DFT results

Q: What does PET-OMat-S+D3(BJ) (machine-learned potential) give for an isolated sheet of rhombohedral MnBi2Se2Te2 (R-3m) (N = 2 layers)?
A: The energy of cleavage is 0.36 J m⁻².

Q: What does DFT (LDA) give for a sheet of PbSnO2 (Imma) (1 layer)?
A: The energy of cleavage is 0.41 J m⁻².

Task: estimate the PBE+D3(BJ) result for a sheet of TiSSe (R3m) (3 layers).
Answer: energy of cleavage 0.55 J m⁻²

Q: What does PET-OMAD-S+D3(BJ) (machine-learned potential) give for an isolated sheet of monoclinic HfSnS2Se2 (Pm) (N = 2 layers)?
A: The energy of cleavage is 0.60 J m⁻².

Task: estimate the PET-OMAD-S+D3(BJ) (machine-learned potential) result for an isolated sheet of monoclinic AlCl3 (C2/m) (N = 3 layers).
Answer: energy of cleavage 0.26 J m⁻²

Task: estimate the MACE-MPA-0+D3(BJ) (machine-learned potential) result for a sheet of WSSe (Cm) (2 layers).
Answer: energy of cleavage 0.52 J m⁻²

Q: What does rev-vdW-DF2 give for an isolated sheet of orthorhombic ordered Sn0.5Ge0.5Se (Pmc21) (1 layer thick)?
A: The energy of cleavage is 0.50 J m⁻².

Task: estimate the PBE+D3(BJ) result for an isolated sheet of tetragonal SnF4 (I4/mmm) (1 layer thick).
Answer: energy of cleavage 0.29 J m⁻²

Q: What does MACE-MPA-0+D3(BJ) (machine-learned potential) give for a sheet of orthorhombic SiP (Cmc21) (1 layer)?
A: The energy of cleavage is 0.49 J m⁻².

Task: estimate the DFT (LDA) result for an isolated sheet of 2H-NbS2 (N = 2 layers).
Answer: energy of cleavage 0.26 J m⁻²

Task: estimate the rev-vdW-DF2 result for a sheet of FeCl2 (R-3m) (4 layers).
Answer: energy of cleavage 0.24 J m⁻²

Q: What does r2SCAN+rVV10 give for a sheet of In6Se5S (Cm) (2 layers)?
A: The energy of cleavage is 0.26 J m⁻².

Q: What does DFT (LDA) give for an isolated sheet of monoclinic MoTe2 (P21/m) (N = 2 layers)?
A: The energy of cleavage is 0.33 J m⁻².

Q: What does SevenNet-l3i5+D3(BJ) (machine-learned potential) give for an isolated sheet of α-GaGeTe (N = 2 layers)?
A: The energy of cleavage is 0.33 J m⁻².

Task: estimate the DFT (LDA) result for an isolated sheet of hexagonal graphite (C) (N = 4 layers).
Answer: energy of cleavage 0.15 J m⁻²

Task: estimate the PBE+D3(BJ) result for a sheet of NbSnSe2Te2 (P2/m) (1 layer).
Answer: energy of cleavage 0.48 J m⁻²